Calculated properties

Calculations on chalcopyrite ZnGeAs₂ with G0W0 from HSE06 with spin-orbit coupling yield an inversion energy by G0W0 (negative if inverted) of 1.15 eV and a margin of the class by G0W0 of 1.15 eV.